Calculated properties

BiSc(BO3)2 (R-3) / HSE06 / computed band gap: 5.13 eV
SnHgAgCuS<sub>4</sub> (I-4, no. 82) / LDA / frequency of the lowest Γ-point optical mode (negative values denote imaginary frequencies): 34.26 cm^-1
CrKF<sub>4</sub> (Cmcm, no. 63) / r2SCAN+U / Cr–F nearest-neighbor distance: 1.88 Å / K–F nearest-neighbor distance: 2.65 Å
fresnoite-type barium titanium germanate (P4bm, no. 100) / r2SCAN (remark: signs depend on the cell's orientation) / r<sub>51</sub>: 6.03 pm/V / r<sub>13</sub>: 2.82 pm/V / r<sub>33</sub>: -0.79 pm/V
BiInZr (I4/mmm, no. 139) / r2SCAN+rVV10 / bismuth 6s band centre (filled states only, Fermi level at zero): -11.47 eV / number of electrons in occupied 6p states per Bi atom: 3.3 / bismuth 6p band centre (filled states only, Fermi level at zero): -3.37 eV
RbAs (P2<sub>1</sub>2<sub>1</sub>2<sub>1</sub>, no. 19) / r2SCAN+rVV10 / bulk modulus K: 18 GPa
BaNbF6 (C2/m, no. 12) / r2SCAN / magnetic moment per atom: 0.12 μ_B/atom
PtSr<sub>3</sub>P<sub>4</sub> (Immm, no. 71) / r2SCAN / DOS(E<sub>F</sub>): 0.18 per eV per atom
chalcopyrite copper gallium sulfide, S<sub>Ga</sub> defect, at the allowed chemical potentials that minimize its formation energy / r2SCAN with HSE06 band edges / defect formation energy E^f for a mid-gap Fermi level: 2.13 eV
Zn<sub>4</sub>TeSe<sub>2</sub>S (I-42m, no. 121) / r2SCAN / pressure derivative of the band gap: 65.6 meV/GPa / computed hydrostatic deformation potential of the gap (dE_g/dlnV): -4.17 eV / computed volume deformation potential of the minimum direct band gap: -4.17 eV / K: 63.5 GPa
Ag<sub>2</sub>Ba<sub>3</sub>Li<sub>2</sub>KPo<sub>2</sub>Te<sub>6</sub> (Cmm2, no. 35) / r2SCAN+rVV10 / width of the transparency window above the lowest plasmon: 0.60 eV / spectral width of the hyperbolic region: 1.70 eV / C* value in CIELAB colour space: 31 / CIELAB lightness: 48 / a* value: 31 / colour coordinate b*: -4
C<sub>24</sub>H<sub>24</sub>BN (I-42m, no. 121) / r2SCAN+rVV10 / number of electrons in occupied 2p states per N atom: 4.2 / barycentre of the filled part of the N 2p band referenced to the valence band edge E<sub>v</sub>: -8.56 eV